DFT results

cubic Ta1 Zn2 (Fd-3m), spin-orbit: if heavy / the bands' velocities (r²SCAN, with PBEsol's spin-orbit correction) / plasma energy ħω_p (r2SCAN): 4.09 eV
SrCu9Ge4 (I4/mcm) / DFT (r2SCAN) / plasma energy ħω_p (r2SCAN): 3.40 eV / 300 K resistivity of 8-nm-wide square nanowires calculated with the r²SCAN functional: 43.1 uOhm cm / Ziman resistivity ρe-ph at T = 77 K (r²SCAN): 3.10 uOhm cm / electron transport lifetime τtr at 300 K (Drude model, r2SCAN): 22.2 fs / temperature coefficient of the phonon-limited resistivity at 300 K in r2SCAN: 0.358 % per K / ratio of the largest to the smallest principal resistivity calculated with r2SCAN: 1.13